{"compound": "LiPSe2", "space_group": "Cc", "method": "DFT (PBE)", "unit cell volume (16 atoms) [Å³]": 352.0}
{"compound": "CaSn2Te3", "space_group": "P-3m1", "method": "DFT (r2SCAN)", "unit-cell volume (Z = 1) [Å³]": 196.8}
{"compound": "CrHf4CN4", "space_group": "I4mm", "method": "SevenNet-l3i5 (machine-learned potential)", "unit-cell volume (Z = 2) [Å³]": 231.9}
{"compound": "Nb3TiC2As2", "space_group": "P3m1", "method": "DFT (PBEsol)", "unit-cell volume (8 atoms) [Å³]": 109.8}